{"compound": "HfTiCAs", "space_group": "P-6m2, hexagonal", "method": "r2SCAN", "Im ε_inter at ħω = 0.5 eV": 30, "Im ε_inter at ħω = 0.75 eV": 16, "Im ε_inter at ħω = 1 eV": 12, "Im ε_inter at ħω = 1.25 eV": 13, "Im ε_inter at ħω = 1.5 eV": 15, "Im ε_inter at ħω = 2 eV": 14}
{"compound": "Ni3GaB", "space_group": "P63/mmc", "method": "r2SCAN", "formation energy per atom [eV per atom]": -0.26}
{"compound": "Pd4Cu3In2", "space_group": "C2/m, monoclinic", "method": "r2SCAN", "Pd 4d partial density of states at the Fermi level per eV per Pd atom": 0.22, "Cu 3d partial density of states at the Fermi level per eV per Cu atom": 0.11, "In 5s partial density of states at the Fermi level per eV per In atom": 0.10, "In 5p partial density of states at the Fermi level per eV per In atom": 0.39}
{"compound": "BaBeBr4", "space_group": "Pnna, orthorhombic", "method": "r2SCAN+rVV10", "theoretical band-gap energy [eV]": 5.01}
{"compound": "Sr2Cu15Zn2", "space_group": "R-3m, rhombohedral", "method": "r2SCAN", "Drude plasma energy ħΩ_p [eV]": 4.72, "root-mean-square Fermi velocity [×10⁵ m/s]": 5.96, "ρλ [×10⁻¹⁶ Ω m²]": 14.1, "min. plasma freq. [eV]": 4.35, "Drude plasma energy (maximum over directions) [eV]": 5.39, "electrical resistivity times electron mean free path (ρ·λ) for transport along the best axis [×10⁻¹⁶ Ω m²]": 11.5}
{"compound": "WMo2", "space_group": "C2/m", "method": "r2SCAN", "real permittivity ε′ at 633 nm": 3.3, "imaginary part of the dielectric function at 633 nm": 30}
{"compound": "CoSi2(111)/LuPO4(110)", "method": "r2SCAN+rVV10", "shortest interatomic distance across the interface [Å]": 1.82, "interfacial dipole [eV]": 0.81}
{"compound": "WNiRh", "space_group": "Amm2", "system": "1 + 1 superlattice", "method": "r2SCAN", "cell volume per atom [Å3/atom]": 13.4}
{"compound": "Nb6AlSi2C3", "space_group": "Cmcm, orthorhombic", "method": "MACE-MPA-0 (machine-learned potential)", "formation energy per atom [eV per atom]": -0.56}
{"compound": "TaNb2AsSb2", "space_group": "Imm2, orthorhombic", "method": "PET-OMAD-S (machine-learned potential)", "cell volume per atom [Å3/atom]": 19.6}
{"compound": "ullmannite-type IrSbSe", "system": "electrons", "method": "r2SCAN+SOC", "remark": "The undoped crystal's own electrons and holes change the coefficient by 10 μV/K or more up to 10¹⁸ per cm³ at 900 K, and the second set's often at heavier doping and lower temperature too. Those values hang on the gap, and on giving electrons and holes the same relaxation time. r2SCAN usually makes a gap too narrow. HSE06 gives these bands a gap of 1.82 eV", "thermopower at 900 K for a doping level of 1e+18 cm⁻³ [μV K⁻¹]": -787, "thermopower at 900 K for a doping level of 1e+19 cm⁻³ [μV K⁻¹]": -612, "thermopower at 900 K for a doping level of 1e+20 cm⁻³ [μV K⁻¹]": -414, "thermopower at 900 K for a doping level of 1e+21 cm⁻³ [μV K⁻¹]": -220}
{"compound": "CsNbO3", "space_group": "P21/c", "system": "at 300 K", "method": "r2SCAN", "median heat-carrier speed in the most thermally conductive direction [km/s]": 1.2, "median lifetime of the phonons responsible for heat conduction along the easiest heat-flow direction [ps]": 1.3}